Computed values

| Crystal | Space group | Theory | Result |
|---|---|---|---|
| strontium bismuth aluminum telluride Sr$_{2}$BiAlTe$_{5}$ | #36 | r2SCAN+rVV10 | E above hull 17 meV atom⁻¹; E$_{coh}$ 3.65 eV/atom; calculated density 5.77 g cm⁻³; E$_{form}$ (SOC) -1.094 eV/atom |
| TlSrMnCl5 | C2/c | r2SCAN+U+rVV10 | E above hull 99 meV atom⁻¹; calculated density 3.49 g cm⁻³; E$_{form}$ (SOC) -1.874 eV/atom |
| strontium lutetium aluminum oxide Sr$_{6}$Lu$_{2}$Al$_{4}$O$_{15}$ | #5 | r2SCAN | E above hull 0.0 meV atom⁻¹; E$_{coh}$ 6.18 eV/atom; calculated density 5.34 g cm⁻³ |
| rhodium trifluoride (RhF$_{3}$) | #36 | r2SCAN | E above hull 91 meV atom⁻¹; E$_{coh}$ 3.74 eV/atom; calculated density 5.01 g cm⁻³ |
| Bi$_{2}$CmTiNbO$_{9}$ | #4 | r2SCAN | E above hull 0.0 meV atom⁻¹; E$_{coh}$ 5.84 eV/atom; calculated density 8.50 g cm⁻³; net magnetic moment 0.00 μB per formula unit; E$_{form}$ (SOC) -2.547 eV/atom |
| ordered Zr$_{0.5}$Ti$_{0.5}$S$_{2}$ | #12 | r2SCAN+rVV10 | E above hull 24 meV atom⁻¹; E$_{coh}$ 5.50 eV/atom; calculated density 3.51 g cm⁻³ |
| AmS$_{2}$Br$_{2}$ | #12 | r2SCAN+rVV10 | E above hull 84 meV atom⁻¹; E$_{coh}$ 3.59 eV/atom; calculated density 5.21 g cm⁻³; E$_{form}$ (SOC) -1.266 eV/atom |
| rhombohedral perovskite cesium germanium bromide | - | r2SCAN+rVV10 | E above hull 0.0 meV atom⁻¹; E$_{coh}$ 3.10 eV/atom; calculated density 4.24 g cm⁻³ |
| zinc protactinium bromide ZnPaBr$_{6}$ | #12 | r2SCAN+rVV10 | E above hull 71 meV atom⁻¹; E$_{coh}$ 3.54 eV/atom; calculated density 5.20 g cm⁻³; E$_{form}$ (SOC) -1.358 eV/atom |
| KCuF4 | P21/c | r2SCAN | E above hull 23 meV atom⁻¹; E$_{coh}$ 3.56 eV/atom; calculated density 3.31 g cm⁻³ |
| C12H14ClN4O7Re | P-1 | r2SCAN+rVV10 | E above hull 423 meV atom⁻¹; E$_{coh}$ 4.71 eV/atom; calculated density 2.21 g cm⁻³; E$_{form}$ (SOC) -0.251 eV/atom |
| NbAsO$_{4}$ | #2 | r2SCAN+rVV10 | E above hull 40 meV atom⁻¹; E$_{coh}$ 5.75 eV/atom; calculated density 4.74 g cm⁻³ |
| C$_{14}$H$_{16}$N$_{2}$O$_{6}$S$_{2}$ | #14 | r2SCAN+rVV10 | E above hull 209 meV atom⁻¹; E$_{coh}$ 4.79 eV/atom; calculated density 1.57 g cm⁻³ |
| CNS$_{2}$F$_{5}$ | #2 | r2SCAN+rVV10 | E above hull 324 meV atom⁻¹; E$_{coh}$ 3.63 eV/atom; calculated density 2.37 g cm⁻³ |
| C8H6Br2CuN2 | C2/m | r2SCAN+rVV10 | E above hull 248 meV atom⁻¹; E$_{coh}$ 4.92 eV/atom; calculated density 2.69 g cm⁻³ |
| KEu(SO$_{4}$)$_{2}$ | #2 | r2SCAN | E above hull 0.0 meV atom⁻¹; E$_{coh}$ 4.76 eV/atom; calculated density 3.86 g cm⁻³ |